First-principles data

Calculations on the (1 0 0) face of RhAsS (Pca2₁) (outermost layer AsS, subsurface 2 Rh, from the bulk band edges) with HSE06 yield a surface electron affinity of 4.14 eV.

Calculations on the (010) surface of Ga4Se3Te3 (Cm) (4.0 Å film) with WC yield a surface electron affinity of 3.72 eV.

With r²SCAN, we obtain for the (01-12) surface of BaSiF6 (R-3m) (ending in half a plane of F over 2 F and BaSi, from the bulk band edges) a surface electron affinity of 0.35 eV.

With HSE06, we obtain for the (0 0 1) face of orthorhombic NdFeO₃ (outermost layer 2 O, subsurface O, from the bulk band edges) (remark: 4f levels left out) a surface electron affinity of 2.82 eV.